Computed values

NiSnSe$_{4}$ in C2/m, #12 by r²SCAN+rVV10 → mean Bader basin volume (Ni) 10.8 Å³, mean Bader basin volume (Sn) 16.4 Å³, mean Bader basin volume (Se) 26.2 Å³
Na$_{3}$U$_{2}$HfN$_{6}$ in C2/m, #12 by DFT-r2SCAN → mean Bader basin volume (Na) 8.8 Å³, mean Bader basin volume (U) 15.9 Å³, mean Bader basin volume (Hf) 11.4 Å³, mean Bader basin volume (N) 16.6 Å³
Sr3ZnO in Pm-3m by r²SCAN+rVV10 → mean Bader basin volume (Sr) 22.2 Å³, mean Bader basin volume (Zn) 51.8 Å³, mean Bader basin volume (O) 17.0 Å³
Cs4OF2 in Pbam by r²SCAN+rVV10 → mean Bader basin volume (Cs) 35.2 Å³, mean Bader basin volume (O) 18.5 Å³, mean Bader basin volume (F) 18.2 Å³
Zr$_{2}$Nb in C2/m, #12 by DFT-r2SCAN → mean Bader basin volume (Zr) 19.5 Å³, mean Bader basin volume (Nb) 25.3 Å³
Cu$_{8}$Ga in I4/mmm, #139 by DFT-r2SCAN → mean Bader basin volume (Cu) 11.7 Å³, mean Bader basin volume (Ga) 12.5 Å³
Li2BaSbH in Cmcm by DFT-r2SCAN → mean Bader basin volume (Li) 3.9 Å³, mean Bader basin volume (Ba) 29.7 Å³, mean Bader basin volume (Sb) 54.1 Å³, mean Bader basin volume (H) 16.6 Å³
TiPtGa in P6$_{3}$/mmc, #194 by DFT-r2SCAN → mean Bader basin volume (Ti) 10.3 Å³, mean Bader basin volume (Pt) 22.5 Å³, mean Bader basin volume (Ga) 13.1 Å³
Ca$_{2}$Ag$_{9}$In in R$\bar{3}$m, #166 by DFT-r2SCAN → mean Bader basin volume (Ca) 14.9 Å³, mean Bader basin volume (Ag) 21.4 Å³, mean Bader basin volume (In) 27.6 Å³
K2HI2O6Cl in Pca21 by DFT-r2SCAN → mean Bader basin volume (K) 19.9 Å³, mean Bader basin volume (H) 1.6 Å³, mean Bader basin volume (I) 17.0 Å³, mean Bader basin volume (Cl) 31.7 Å³, mean Bader basin volume (O) 17.5 Å³
NiAsS in Pmn2$_{1}$, #31 by DFT-r2SCAN → mean Bader basin volume (Ni) 10.8 Å³, mean Bader basin volume (As) 17.8 Å³, mean Bader basin volume (S) 18.7 Å³
Rb$_{3}$K(O$_{2}$)$_{3}$ in C2/c, #15 by DFT-r2SCAN → mean Bader basin volume (Rb) 25.3 Å³, mean Bader basin volume (K) 20.2 Å³, mean Bader basin volume (O) 16.3 Å³
Heusler Ru2TaGa in Fm-3m by DFT-r2SCAN → mean Bader basin volume (Ru) 17.0 Å³, mean Bader basin volume (Ta) 12.5 Å³, mean Bader basin volume (Ga) 11.7 Å³
Rb2SnTeS5 in Cmc21 by r²SCAN+rVV10 → mean Bader basin volume (Rb) 27.1 Å³, mean Bader basin volume (Sn) 18.9 Å³, mean Bader basin volume (Te) 21.3 Å³, mean Bader basin volume (S) 33.6 Å³
Cs2LiCdSb2 in Ibam by r²SCAN+rVV10 → mean Bader basin volume (Cs) 41.4 Å³, mean Bader basin volume (Li) 4.3 Å³, mean Bader basin volume (Cd) 24.0 Å³, mean Bader basin volume (Sb) 51.4 Å³
Sc3IrIn2Al3 in P-62m by DFT-r2SCAN → mean Bader basin volume (Sc) 12.3 Å³, mean Bader basin volume (Ir) 37.7 Å³, mean Bader basin volume (In) 33.7 Å³, mean Bader basin volume (Al) 11.2 Å³
C$_{28}$H$_{24}$O$_{4}$S$_{4}$ in P$\bar{1}$, #2 by r²SCAN+rVV10 → mean Bader basin volume (C) 10.2 Å³, mean Bader basin volume (H) 6.5 Å³, mean Bader basin volume (O) 13.9 Å³, mean Bader basin volume (S) 26.0 Å³
PbFCl-type BaIF by r²SCAN+rVV10 → mean Bader basin volume (Ba) 25.2 Å³, mean Bader basin volume (I) 45.6 Å³, mean Bader basin volume (F) 14.6 Å³
CsRbAgAs in P2$_{1}$/m, #11 by r²SCAN+rVV10 → mean Bader basin volume (Cs) 37.7 Å³, mean Bader basin volume (Rb) 29.1 Å³, mean Bader basin volume (Ag) 29.3 Å³, mean Bader basin volume (As) 39.1 Å³
Ba2PtAs2 in C2/m by r²SCAN+rVV10 → mean Bader basin volume (Ba) 27.4 Å³, mean Bader basin volume (Pt) 27.0 Å³, mean Bader basin volume (As) 30.4 Å³
La2Cu5Ge3 in Ibam by DFT-r2SCAN → mean Bader basin volume (La) 21.3 Å³, mean Bader basin volume (Cu) 15.2 Å³, mean Bader basin volume (Ge) 19.9 Å³
Sr$_{3}$AuGa in C2/m, #12 by DFT-r2SCAN → mean Bader basin volume (Sr) 29.8 Å³, mean Bader basin volume (Au) 47.4 Å³, mean Bader basin volume (Ga) 42.8 Å³
Sc$_{2}$ZrFeCu$_{2}$Al$_{3}$ in Amm2, #38 by DFT-r2SCAN → mean Bader basin volume (Sc) 11.6 Å³, mean Bader basin volume (Zr) 15.8 Å³, mean Bader basin volume (Fe) 25.1 Å³, mean Bader basin volume (Cu) 23.7 Å³, mean Bader basin volume (Al) 12.7 Å³
Y$_{2}$NiPt$_{4}$Si$_{3}$ in P$\bar{4}$m2, #115 by DFT-r2SCAN → mean Bader basin volume (Y) 14.7 Å³, mean Bader basin volume (Ni) 12.3 Å³, mean Bader basin volume (Pt) 23.4 Å³, mean Bader basin volume (Si) 11.6 Å³